We ran DFT-PBEsol on Sn5CdSe6 [C2/m] and found that its cell volume V is 615.7 Å³ and its number of atoms in the cell is 24.
When Si6GeSn5 [No. 156] is calculated with DFT-PBEsol, the cell volume V is 321.9 Å³, the number of formula units Z is 1 and the volume per atom is 26.82 Å³.
We ran r2SCAN+rVV10 on Sr2HfS4 [No. 55] and found that its cell volume V (14 atoms) is 344.8 Å³.
When CoNi3Ga4Ge4 [I-42m] is calculated with DFT-r2SCAN, the cell volume V (Z = 2) is 344.4 Å³.
When Mo4GeSn3 [No. 187] is calculated with r2SCAN+rVV10, the cell volume V (8 atoms) is 143.1 Å³.
We ran DFT-PBEsol on Zn4N2BrI [R-3m] and found that its cell volume V (hexagonal axes) is 364.7 Å³, its number of atoms in the cell is 24 and its volume per atom is 15.19 Å³.
When RbKAl2Ta2O6F6 [No. 8] is calculated with DFT-r2SCAN, the cell volume V is 515.5 Å³ and the number of atoms in the cell is 36.
When NaCl-type GaP is calculated with SevenNet-l3i5 (machine-learned potential), the cell volume V is 132.9 Å³ and the number of formula units Z is 4.
We ran OFR2 on zinc-blende ZnS [F-43m] and found that its cell volume V is 153.8 Å³, its number of atoms in the cell is 8 and its volume per atom is 19.22 Å³.
When Nb4CuSi [P4/mcc] is calculated with DFT-r2SCAN, the cell volume V (12 atoms) is 193.9 Å³.
When SnGe3O8 [No. 10] is calculated with rigid-ion Morse (force field), the cell volume V is 120.0 Å³ and the number of atoms in the cell is 12.
We ran DFT-r2SCAN on SrNd2Ga2O7 [No. 9] and found that its cell volume V is 598.6 Å³, its number of formula units Z is 4 and its volume per atom is 12.47 Å³.